First-principles data

[r²SCAN] orthorhombic CuS₃Br (space group Pmna): energy of formation = -0.17 eV/atom
[r²SCAN] tetragonal In₂Mg₆Ba (space group P4/mmm): elastic constant (C11) = 77.0 GPa, elastic constant (C12) = 5.1 GPa, elastic constant (C13) = 31.8 GPa, elastic constant (C33) = 42.4 GPa, elastic constant (C44) = 33.7 GPa, elastic constant (C66) = 20.2 GPa
[r²SCAN] monoclinic CdK₃B₅O₁₀ (space group P2₁/c): mean Bader basin volume (K) = 19.9 Å³, mean Bader basin volume (Cd) = 16.1 Å³, mean Bader basin volume (B) = 1.6 Å³, mean Bader basin volume (O) = 16.8 Å³
[r2SCAN+rVV10] monoclinic CeLi₂Cs₂Se₄ (space group C2/m): nearest neighbours (Li–Se) = 2.54 Å, nearest neighbours (Ce–Se) = 2.84 Å, nearest neighbours (Cs–Se) = 3.64 Å
[r²SCAN] cubic IrMoTaSc (space group F-43m): energy of formation = -0.49 eV/atom
[r2SCAN shifted to the HSE06 gap] Ba3Sc2PuO9 (space group P-3m1): refractive index at 589 nm (across c) = 2.15, refractive index at 589 nm (along c) = 2.11
[PET-OMAD-S (machine-learned potential)] orthorhombic Zn₃PbSSe₃ (space group Pmm2): volume = 24.6 Å³/atom
[r²SCAN] tetragonal Rh₂SrSi₂ (space group I4/mmm): nearest neighbours (Rh–Si) = 2.38 Å, nearest neighbours (Sr–Si) = 3.25 Å